DFT results

formula & space group & system & method & remark & result \\
\hline
Cu2Se & P-3m1 & - & r2SCAN & doubtful & average electron speed at the Fermi level 4.765 10⁵ m/s \\
GaCoMn₂ & P4/mmm & - & PBEsol & - & average electron speed at the Fermi level 2.675 10⁵ m/s; spin polarisation near the Fermi level -10.69 %; maximum site-projected spin moment 2.877 μB; orbital contribution to the magnetic moment of the most magnetic element 0.016 μB \\
ordered In₀.₇₅Ga₀.₂₅ & I4/mmm & - & optB88-vdW & doubtful & average electron speed at the Fermi level 11.90 10⁵ m/s \\
PdNiCa₂ & Fm3̄m & constrained to the Ca₂PtPd lattice & PBEsol & doubtful & average electron speed at the Fermi level 4.187 10⁵ m/s; maximum site-projected spin moment 0.000 μB \\
AgB & R-3m & - & rev-vdW-DF2 & doubtful & average electron speed at the Fermi level 8.449 10⁵ m/s \\
ordered Mg₀.₅Zn₀.₅Au & P4/mmm & - & r2SCAN & doubtful & average electron speed at the Fermi level 13.58 10⁵ m/s \\
ScAgZnAl & F-43m & - & HSE06 & - & average electron speed at the Fermi level 9.227 10⁵ m/s; GH 37.52 GPa; aggregate Young's modulus Y (VRH) 99.12 GPa; elastic constant C11 116.6 GPa; elastic constant C12 80.11 GPa; elastic constant C44 60.52 GPa \\
GaCuNi₂ & P4/mmm & - & LDA & doubtful & average electron speed at the Fermi level 4.119 10⁵ m/s \\
RuLu₂Ca & P4/mmm & constrained to the CaY₂Ru lattice & LDA & doubtful & average electron speed at the Fermi level 2.845 10⁵ m/s \\
ZrZnPbAl & Pmmm & -0.8% biaxial strain in the (001) plane & r2SCAN & doubtful & average electron speed at the Fermi level 6.153 10⁵ m/s \\
Ca2Au & I4/mmm & on the lattice of Ca2Rh & SCAN & - & average electron speed at the Fermi level 5.688 10⁵ m/s \\
Cu3Au-type Pt₃V & - & ε_[001] = +1.5%, uniaxial & r2SCAN & doubtful & average electron speed at the Fermi level 2.923 10⁵ m/s \\